MVS run on FeCoPd4Ni10 (space group C2/m) (remark: another spin order may be lower) finished: net magnetic moment per formula unit = 13.49 μB
r2SCAN run on Na2AgF4 (sodium silver fluoride) (space group P2_1/c) (remark: the magnetic order is undecided) finished: total magnetic moment per formula unit = 0.00 μB
r2SCAN run on PbBrCl (lead bromochloride) (space group R-3m) finished: net moment = 0.00 μB per formula unit
PBEsol run on BaB2C5 (space group C2) finished: net magnetic moment per formula unit = 0.00 μB
r2SCAN run on Sc2Os intermetallic (space group I4/mmm) finished: net magnetic moment per formula unit = 0.00 μB
r²SCAN+rVV10 run on HgCdAs4 (mercury cadmium arsenide) (space group F222) finished: total spin moment = 0.00 μB per formula unit
r2SCAN run on La8Ir24AuGa15 (space group Cmm2) finished: net magnetic moment = 0.00 μB per formula unit
vdW-DF3-opt2 run on B2 ruthenium aluminide finished: net magnetic moment = 0.00 μB/formula unit
r2SCAN run on Hf2ZrN2 (hafnium zirconium nitride) (space group R-3m) finished: net magnetic moment = 0.00 μB per formula unit
PBEsol run on MnIrSi (manganese iridium silicide) (space group Pnma) (remark: other calculations of this phase find no net moment) finished: net magnetic moment = 3.36 μB/formula unit
r²SCAN+rVV10 run on BiAsS3 (space group Pnma) finished: net moment = 0.00 μB/formula unit
r2SCAN run on AcRhGe (actinium rhodium germanide) (space group P4/nmm) finished: total magnetic moment per formula unit = 0.00 μB
PBE run on LiVSi2O6 clinopyroxene (space group C2/c) finished: net magnetic moment = 0.00 μB per formula unit
WC run on WMnPd4 intermetallic (space group P4/mmm) (remark: not the ground state) finished: total magnetic moment = 4.49 μB per formula unit
r2SCAN run on Ta3CoB4 (space group Amm2) finished: net moment = 0.00 μB per formula unit
r²SCAN+U run on CrO (space group P42/mmc) finished: total spin moment = 0.00 μB/formula unit